First-principles data

Pd3TeSSe4 (space group P3m1)
functional: rev-vdW-DF2
unit cell volume (Z = 1): 181.4 Å³
volume per atom: 20.15 Å³

Ru2B3 (space group P63/mmc)
functional: PET-MAD-S 1.6 (machine-learned potential)
conventional cell volume: 93.85 Å³
number of formula units Z: 2

SnAl2O5 (space group P2/m)
functional: r2SCAN
unit-cell volume (8 atoms): 104.4 Å³
volume per atom: 13.05 Å³

CuInCaS3 (space group Cmcm)
functional: r2SCAN
conventional cell volume (Z = 4): 474.4 Å³

Co7Cs7O16 (space group P-4)
functional: r²SCAN+U
unit-cell volume: 585.6 Å³
number of formula units Z: 1

titanium nitride
functional: SCAN
unit cell volume (8 atoms): 75.95 Å³

Pd3LaB (space group P4mm)
functional: r2SCAN
cell volume (Z = 1): 83.10 Å³

In2Sc3Y2N7 (space group Imm2)
functional: PBE
volume of the unit cell: 361.8 Å³
number of atoms in the cell: 28

Au3PS3 (space group R3c)
functional: AM05
conventional cell volume (hexagonal axes): 880.3 Å³
number of formula units Z: 6
volume per atom: 20.96 Å³

InYCl6 (space group C2/m)
functional: r²SCAN+D3(BJ)
volume of the unit cell: 902.5 Å³
number of atoms in the cell: 32
volume per atom: 28.20 Å³

Pt2TiS3Se3 (space group P3m1)
functional: optB86b-vdW
unit-cell volume: 180.2 Å³
number of formula units Z: 1

YC (space group Fm-3m)
functional: r2SCAN
volume of the conventional unit cell: 131.7 Å³
number of atoms in the cell: 8

A15 niobium-tin
functional: PBEsol
cell volume V (Z = 2): 145.2 Å³
volume per atom: 18.14 Å³

Al9Cu4Co2 (space group P-3m1)
functional: PBEsol
cell volume (15 atoms): 211.0 Å³

MgW4AlC2 (space group P-6m2)
functional: MACE-MPA-0 (machine-learned potential)
unit-cell volume: 110.0 Å³
number of formula units Z: 1

YCsS2 (space group P63/mmc)
functional: r2SCAN
conventional cell volume: 232.8 Å³
number of formula units Z: 2